First-principles data

r2SCAN run on Hf3Ti4GeO16 (P2/c) finished: magnetic moment = 0.00 μB/formula unit
r2SCAN run on BaAg2SiS4 (I-42m) finished: magnetic moment = 0.00 μB/formula unit
r2SCAN run on Ti3Mn2Al (P4/mmm) finished: magnetic moment = 0.00 μB/formula unit
r2SCAN run on CoPa2ZrS5 (Cmc21) finished: magnetic moment = 0.00 μB/formula unit